Compound; Space group; Method; Result
YCu3V4O12; C2/m; r2SCAN+U; "mean on site force constant (Y) 126 N/m; mean on site force constant (Cu) 185 N/m; mean on site force constant (V) 291 N/m; mean on site force constant (O) 181 N/m"
Ce3Pb3Sn4; Cmmm; r2SCAN; "mean Bader basin volume (Ce) 23.2 Å³; mean Bader basin volume (Pb) 30.1 Å³; mean Bader basin volume (Sn) 31.8 Å³"